| Compound | Space group | Theory | Result |
|---|---|---|---|
| orthorhombic In2PaNbO8 | Cmmm | r²SCAN | field gradient Vzz (In) -6.02 ×10²¹ V/m²; field gradient's asymmetry (In) 0.14; quadrupole coupling size (In) 112 MHz; highest NQR line (In) 18.7 MHz; field gradient Vzz (Pa) 64.9 ×10²¹ V/m²; field gradient's asymmetry (Pa) 0.43 |
| Ag5CuF8 | I-4 | r2SCAN+U | volume 13.1 Å³ per atom |